First-principles data

Formula & Symmetry & System & Functional & Result \\
\hline
Ti$_{4}$Ni$_{2}$O & Fd$\bar{3}$m, No. 227 & - & HSE06+D3 & B$_{0}$ 207 GPa \\
Li$_{8}$N$_{2}$Te & I4$_{1}$md, No. 109 & - & HISS & calculated max. energy gap near E$_{F}$ 3.937 eV; calculated E$_{gap}$ (HOMO-LUMO) 3.937 eV \\
Mg$_{3}$Y$_{3}$Pt$_{2}$Cu & P31m, No. 157 & neutral vacant Pt site (Va$_{\mathrm{Pt}}$), cell size N$_{atoms}$ = 27 & rMS-RPBEl & density of electronic states g(E) within roughly 0.4 eV on either side of the Fermi level 0.726 states/eV per atom \\
GdGaF6 & R-3 & - & r2SCAN shifted to the HSE06 gap & ordinary index n$_{o}$ at 589 nm (E ⊥ c) 1.43; real part of the refractive index for E ∥ c at 589 nm 1.44 \\
RhPSe & P2$_{1}$3, No. 198 & absolute temperature 300 K & r2SCAN & cubic-to-harmonic force ratio in percent at classical thermal displacements 10; percentage contribution of four-phonon processes to the scattering of heat-carrying phonons 2; percentage contribution of tunneling to thermal conductivity 0.00 \\
Sc$_{2}$ZrCoCu$_{2}$Al$_{3}$ & Amm2, No. 38 & neutral vacant Sc site (Va$_{\mathrm{Sc}}$), 36-atom cell, chemical potentials of the pure elements & PBEsol & formation energy E$_{f}$ 3.52 eV \\
CdHg$_{3}$Zn$_{3}$Te$_{7}$ & R3m, No. 160 & - & mTASK & 50th-percentile optical transition energy 4.489 eV \\
CaMgB$_{14}$ & Imma, No. 74 & H interstitial (H$_{\mathrm{i}}$), defect formation energy minimized over growth conditions & r2SCAN with HSE06 band edges & formation energy (charge +1, Fermi level at VBM) -0.31 eV; formation energy (charge 0, Fermi level at VBM) 1.43 eV \\